Computed values

Q: What does BLYP give for BaAg₂Sn₃ (space group P6/mmm, No. 191)?
A: The lowest optical-branch frequency at the BZ center (negative for an imaginary mode) is 18.88 cm-1.

Q: What does r²SCAN+DMFT at 600 K with a fixed double counting give for TaCrRu₂ (space group Fm3̄m, No. 225) (double counting: fixed, bands: r2scan, kelvin: 600)?
A: The magnetic-ion share of the DMFT DOS at the gap edge where that share is smaller (0 if gapless or if a wide band sets the gap) is 0.00 %.

Q: What does r2SCAN give for orthorhombic SrUO₄?
A: The mh* along b is 1.8 m₀, the hole effective mass along the c axis is 2.6 m₀ and the a-axis hole effective mass is 3.7 m₀.

Q: What does r²SCAN+rVV10 give for Sn₂SbCl₇ (space group C2/c, No. 15)?
A: The occupation n_3p per Cl atom is 5.4 and the occupied Cl 3p band centre relative to the VBM is -2.14 eV.

Task: estimate the r²SCAN+rVV10 result for ThPuCl₆ (space group R3̄, No. 148).
Answer: CBM effective mass 14.00 m₀

Task: estimate the r²SCAN+rVV10 with HSE06 band edges result for δ-NbN (100) on top of cubic GaN (100) (remark: this method failed a lab check: a barrier's change between two metals on one substrate).
Answer: ΦBn 1.30 eV and ΦBp 1.71 eV

Q: What does r²SCAN on a learned potential's paths give for Ca migration by the vacancy mechanism in cubic antiperovskite Ca3GeO (space group Pm-3m) (charge: 2, path: the easiest)?
A: The migration barrier Em is 0.70 eV.

Task: estimate the r²SCAN with spin–orbit coupling result for electron carriers in CaTiSi₂O₇ (space group C2, No. 5) (remark: The electrons are so heavy that they may hop rather than move in bands, which the calculation assumes).
Answer: absolute Seebeck coefficient S(T = 300 K) at doping level N = 1e+18 cm⁻³ -768 μV K⁻¹, absolute Seebeck coefficient S(T = 300 K) at doping level N = 1e+19 cm⁻³ -570 μV K⁻¹, absolute Seebeck coefficient S(T = 300 K) at doping level N = 1e+20 cm⁻³ -372 μV K⁻¹ and absolute Seebeck coefficient S(T = 300 K) at doping level N = 1e+21 cm⁻³ -179 μV K⁻¹

Task: estimate the r²SCAN+rVV10 result for Re2Se3S (space group P-1).
Answer: convex hull distance ΔE_hull 0.0 meV atom⁻¹, cohesive energy 5.05 eV atom⁻¹, density 8.72 g/cm^3 and formation energy with SOC -0.491 eV atom⁻¹

Q: What does r²SCAN+rVV10 give for Cs₃HoY₂S₆ (space group C2/m, No. 12)?
A: The mh* along b is 0.73 m₀, the a-axis hole effective mass is 0.73 m₀ and the effective mass of holes along c* is 4.8 m₀.

Q: What does r²SCAN+U give for RbMnNpO₆ (space group P312, No. 149)?
A: The V/N is 16.7 Å3/atom.

Task: estimate the r2SCAN result for RhIr₆Pt (space group P4/mmm, No. 123).
Answer: average Bader charge of Rh 0.18 e, average Bader charge of Ir -0.01 e and average Bader charge of Pt -0.14 e

Q: What does optB86b-vdW give for V₂TiReS₈ (space group Pmm2, No. 25) (remark: doubtful: it includes the strain energy of another functional's geometry)?
A: The ΔHf is -1.06 eV atom⁻¹.

Q: What does r²SCAN+rVV10 give for Y4SnAsTe2 (space group P2/m)?
A: The volume-normalised absorption cross-section of a small spherical particle in water over 400–700 nm is 13 μm²/μm³ and the volume-normalised absorption cross-section of a small spherical particle in water over 700–1350 nm is 6.7 μm²/μm³.

Task: estimate the r2SCAN result for K₃B₆O₁₀Cl (space group R3m, No. 160) (remark: without LO-TO splitting).
Answer: highest optical phonon frequency at Γ 1434 cm-1

Q: What does r2SCAN give for Pd₃Sn₂ (space group Ibam, No. 72)?
A: The occupation n_4d per Pd atom is 9.4, the centroid of the occupied Pd 4d PDOS (EF = 0) is -3.08 eV, the occupation n_5s per Sn atom is 1.5, the centroid of the occupied Sn 5s PDOS (EF = 0) is -7.38 eV, the occupation n_5p per Sn atom is 2.4 and the centroid of the occupied Sn 5p PDOS (EF = 0) is -3.44 eV.